DFT results

| compound | space group | method | remark | net moment per formula unit [μB] |
|---|---|---|---|---|
| Zr4NbN4 | I4/m | r²SCAN | - | 0.00 |
| β-MnO2 | P42/mnm | LDA | - | 0.00 |
| γ-lithium metaborate | - | r²SCAN+rVV10 | - | 0.00 |
| Mn4CN | P4122 | r²SCAN+rVV10 | - | 0.00 |
| K2MnH5 | P4/mmm | PBEsol | not the ground state | 0.00 |
| DyPdAuSi2 | #119 | r²SCAN | 4f moments left out | 0.00 |
| scheelite-type lutetium vanadate | #88 | r²SCAN | - | 0.00 |
| GdCoSi2 | Amm2 | r²SCAN | the magnetic order is undecided | 0.00 |
| MnTiVS4 | #8 | r²SCAN | other calculations of this phase find no net moment | 3.27 |
| Li6MgSe4 | P-42m | r²SCAN | - | 0.00 |
| ZnGeP2S6 | #146 | r²SCAN+D4 | - | 0.00 |
| Cd3Ga2S6 | #146 | r²SCAN+rVV10 | - | 0.00 |
| TiCo3Al2 | #123 | PBEsol | - | 0.40 |
| LaBi3S6 | #11 | r²SCAN+rVV10 | - | 0.00 |
| ScMnGe | P-62m | r²SCAN+rVV10 | other calculations of this phase find no net moment | 3.53 |
| RuBC | #187 | r²SCAN | not the ground state | 1.44 |
| BaSrCaFeS6 | #131 | HSE06 | another spin order may be lower | 3.97 |
| BaCuNiF6 | #5 | HLE16 | another spin order may be lower | 3.00 |
| Cu12Sb4S13 tetrahedrite | - | r²SCAN+D3 | - | 1.95 |
| Pt3In2 | #166 | r²SCAN | - | 0.00 |
| Y2MnZn4Ga3 | #115 | SCAN | another spin order may be lower | 4.04 |
| quadruple perovskite EuCu3Fe4O12 | - | r²SCAN | - | 7.31 |
| TiVF6 | #225 | r²SCAN+U | the magnetic order is undecided | 3.00 |
| CeRh | Cmcm | PBE | - | 0.00 |
| Pb2MnWO6 | P21/c | r²SCAN | not the ground state | 5.0 |
| KP2N3F2 | P-6 | r²SCAN | - | 0.00 |
| Ba7Ta6O21 | #186 | r²SCAN | - | 0.00 |
| RbLaIr4Ge2Si2 | P4/mmm | r²SCAN | - | 0.00 |
| Na3LiV2O6 | #15 | r²SCAN | another spin order may be lower | 2.00 |
| Cd2TiGeO6 | R-3 | HSE06 | - | 0.00 |
| CuV2O6 | P-1 | r²SCAN+rVV10 | - | 1.00 |
| EuMn2CoGa2 | P6/mmm | PBE+U | - | 0.2 |